First-principles data

- Al<sub>2</sub>Cd<sub>3</sub>O<sub>6</sub> (R3m): HSE06 hybrid DFT calculated E<sub>g</sub>^dir 1.240 eV
- Ni<sub>3</sub>Ba<sub>2</sub>P<sub>3</sub> (Immm): MACE-MPA-0 (machine-learned potential) average volume per atom 20.9 Å^3/atom
- a-CoBC (atomic ratio Co:B:C = 67:28:5): r2SCAN meta-GGA (remark: a learned potential made the glass; this method failed its lab check) vibrational contribution to the thermal conductivity at 300 K 0.90 W m⁻¹ K⁻¹
- Sn<sub>4</sub>Mg<sub>2</sub>La<sub>3</sub> (C2/m): r2SCAN meta-GGA heat of formation -0.73 eV atom⁻¹